We ran DFT-PBEsol on Mn₃Co₃GaPb in P4mm (remark: doubtful; another spin order may be lower) and found that its net moment is 12.07 μB per formula unit.
When La2CrC4 in Ibam is calculated with DFT-PBE, the net magnetic moment is 0.00 μB/formula unit.
When Pd4In3Ga in Im-3m is calculated with DFT-PBEsol, the total magnetic moment is 0.00 μB per formula unit.
We ran r2SCAN+U on Ni2MoO6 in P6322 and found that its net moment is 2.00 μB/formula unit.
We ran DFT-r2SCAN on CrAg3 in I4/mmm and found that its total spin moment is 0.00 μB/formula unit.
We ran DFT-r2SCAN on Li6O2(O2) in C2/m and found that its magnetic moment is 0.00 μB/formula unit.
When ZnGaPS in R3m is calculated with HSE06+D3, the net magnetic moment per formula unit is 0.00 μB.
We ran r2SCAN+rVV10 on corderoite (Hg₃S₂Cl₂) and found that its total magnetic moment per formula unit is 0.00 μB.
When mitrofanovite Pt₃Te₄ in R3̄m is calculated with rev-vdW-DF2, the magnetic moment is 0.00 μB per formula unit.
When PbTiO3 in Fd-3m is calculated with DFT-r2SCAN, the total magnetic moment is 0.00 μB/formula unit.
We ran DFT-HSE06 on BaSr₂MgSi₂O₈ in P3̄m1 and found that its net moment is 0.00 μB/formula unit.
We ran DFT-r2SCAN on NiAuIn2 in P-3m1 and found that its magnetic moment per formula unit is 0.00 μB.
When Th₆Ni₅Bi₈ in I4̄ is calculated with DFT-r2SCAN, the net magnetic moment is 0.00 μB per formula unit.
We ran DFT-r2SCAN on In₂MnHf₂S₆ in C2/m (remark: another spin order may be lower) and found that its total magnetic moment per formula unit is 5.00 μB.
We ran PBEsol+SOC on PrSF in P4/nmm (remark: other calculations of this phase find no net moment) and found that its total magnetic moment is 1.95 μB per formula unit.
When MnSe in I4̄m2 is calculated with r2SCAN+SOC, the total spin moment per formula unit is 0.00 μB.
When Sc₃S₂ in P6₃mc is calculated with r2SCAN+rVV10, the net magnetic moment per formula unit is 0.91 μB.
We ran DFT-PBE on LiMnF₃ in R3c and found that its total spin moment is 0.00 μB/formula unit.
We ran DFT-r2SCAN on Rb₄Cd₅O₇ in C2/c and found that its total magnetic moment is 0.00 μB/formula unit.
When MgCoO₂ in P3m1 is calculated with DFT-PBE (remark: not the ground state), the total spin moment is 3.0 μB per formula unit.
We ran r2SCAN+U+rVV10 on RbPbMnBr₅ in C2/c and found that its net moment is 0.00 μB per formula unit.
We ran DFT-r2SCAN on CoPtV₂Si₄ in Pm (remark: doubtful: it relaxed to a cell whose proportions differ from the given one's by over 8%; another spin order may be lower) and found that its total magnetic moment per formula unit is 0.68 μB.
When Ca₂AcHF₆ in Imm2 is calculated with DFT-r2SCAN, the total spin moment is 0.00 μB/formula unit.
When Sc4NbP5 in P63/mmc is calculated with DFT-r2SCAN, the total spin moment is 0.00 μB per formula unit.
When InGaCuO₄ in Cm is calculated with DFT-r2SCAN (remark: another spin order may be lower), the magnetic moment is 1.01 μB/formula unit.
We ran DFT-PBEsol on MgV₅O₁₂ in C2 (remark: another spin order may be lower) and found that its magnetic moment is 3.00 μB/formula unit.
When CePO4 in P21/c is calculated with vdW-DF-cx, the magnetic moment per formula unit is 1.00 μB.
We ran r2SCAN+rVV10 on TlScF₄ in C2/c and found that its net magnetic moment is 0.00 μB/formula unit.
We ran r2SCAN+U on Ba₂Ti₁₁O₂₄ in P1 and found that its total spin moment is 0.00 μB per formula unit.
When 2H-AuAlO₂ is calculated with DFT-HSE06, the magnetic moment per formula unit is 0.00 μB.
We ran DFT-r2SCAN on ScW₂ in Fd3̄m and found that its net magnetic moment per formula unit is 0.00 μB.
When CuGaSi₂As₄ in I4̄2m is calculated with DFT-r2SCAN, the magnetic moment is 0.00 μB/formula unit.